First-principles data

compound  space group  theory  result
Nb<sub>2</sub>Sn intermetallic  No. 69  optB88-vdW  cell volume (12 atoms) 237.0 Å³; volume per atom 19.75 Å³
NiBaAs<sub>2</sub>O<sub>7</sub>  No. 14  r2SCAN+U  cell volume (44 atoms) 640.6 Å³
zincblende ZnSe  No. 216  DFT-PBEsol  cell volume 178.5 Å³; number of formula units Z 4; volume per atom 22.32 Å³
Ru2NiGa2  I4mm  MACE-MPA-0 (machine-learned potential)  cell volume 132.8 Å³; number of atoms in the cell 10
Y2Pt5Au  Pbam  DFT-r2SCAN  cell volume 280.0 Å³; number of atoms in the cell 16
Ba3CaS4  I4/mmm  SevenNet-l3i5 (machine-learned potential)  cell volume 502.6 Å³; number of formula units Z 2
ZrSi<sub>2</sub> (zirconium silicide)  No. 70  DFT-r2SCAN  cell volume 398.2 Å³; number of atoms in the cell 24
Hf<sub>4</sub>IrTl intermetallic  No. 123  vdW-DF-cx  cell volume (Z = 1) 120.8 Å³
Be<sub>3</sub>SiAs<sub>2</sub>Te<sub>2</sub>  No. 35  DFT-r2SCAN  cell volume 331.0 Å³; number of formula units Z 2
K<sub>3</sub>P<sub>7</sub> (potassium phosphide)  No. 160  DFT-r2SCAN  cell volume (hexagonal axes, 30 atoms) 909.0 Å³
rock-salt AgCl  Fm-3m  DFT (LDA)  cell volume 153.5 Å³; number of formula units Z 4
Sr<sub>2</sub>Ca<sub>3</sub>Pt<sub>2</sub> intermetallic  No. 12  DFT (LDA)  cell volume (14 atoms) 397.2 Å³
Fe<sub>2</sub>Co<sub>2</sub>Ni intermetallic  No. 107  DFT-PBEsol  cell volume (Z = 2) 107.0 Å³
Ta<sub>2</sub>Zr<sub>2</sub>GeB<sub>6</sub>  No. 187  DFT-r2SCAN  cell volume (Z = 1) 122.5 Å³
AgIn5Sn  C2/c  DFT-r2SCAN  cell volume 715.4 Å³; number of formula units Z 4
MgYAu<sub>4</sub> intermetallic  No. 216  BEEF-vdW  cell volume (24 atoms) 502.9 Å³